DFT results

r2SCAN+rVV10 predicts that InSbTeSe2 in R3m, rhombohedral (temperature: 300) has a lattice thermal conductivity κL in the c direction at room temperature from the phonon BTE with the r2SCAN functional of 0.48 W/mK.